When I substituting for Te in InTe (Fm-3m) (1 in 16) is calculated with DFT (LDA), the density of states within about 0.4 eV of the Fermi level is 0.478 states/eV per atom.

When YSc2Te4 (Cmcm) is calculated with r2SCAN+rVV10, the volume is 28.9 Å³ per atom.